Calculated properties

* MnNi6Sn (P-6m2): DFT (r2SCAN) permittivity at 633 nm (ε1) -11, permittivity at 633 nm (ε2) 23
* ordered BaMg0.5Cd1.5Ge2 (C222), (001) biaxial strain, ε = -1%: DFT (PBEsol) volume 24 Å³/atom